1. SrI$_{2}$·H$_{2}$O (Pnma, no. 62): r2SCAN+rVV10 net moment 0.00 μB/formula unit
2. GaLi$_{2}$Mg (F$\bar{4}$3m, no. 216): r²SCAN net moment 0.00 μB/formula unit